{"compound": "MgSnY", "space_group": "I4/mmm, tetragonal", "method": "r2SCAN", "cell volume [Å³]": 307.0, "number of atoms in the cell": 12}